DFT results

- BiAl6SbTe4 in P4/nmm, 2 + 2 superlattice: PBEsol average volume per atom 24 Å3/atom
- RuFeNb6 in Pm-3: PET-OMat-S (machine-learned potential) average volume per atom 17 Å3/atom